Task: estimate the r2SCAN+rVV10 result for Rb₂RuCl₅F (I4mm, tetragonal).
Answer: effective hole mass parallel to the ab plane 1.9 m_e

Task: estimate the r2SCAN+rVV10 result for NaAgMnTe2 (P3m1).
Answer: effective hole mass parallel to the ab plane 0.44 m_e and hole effective mass along the c axis 4.0 m_e